Simulation summary

Formula & Symmetry & Theory & Result \\
\hline
BaZn2F7 & Cmmm & HSE06 & largest magnitude of the magnetisation integrated over one F-centred atomic sphere 0.29 Bohr magnetons; largest magnitude of the magnetisation integrated over one Zn-centred atomic sphere 0.11 Bohr magnetons \\
Ag2AuF6 & C2/c & HSE06 & largest magnitude of the magnetisation integrated over one Ag-centred atomic sphere 0.32 Bohr magnetons; largest magnitude of the magnetisation integrated over one F-centred atomic sphere 0.13 Bohr magnetons \\
V4MgO8 & Pm, No. 6 & HSE06 & largest magnitude of the magnetisation integrated over one V-centred atomic sphere 1.51 Bohr magnetons \\
Li3Tl3CrBr8 & C2/m & HSE06 & largest magnitude of the magnetisation integrated over one Cr-centred atomic sphere 3.60 Bohr magnetons \\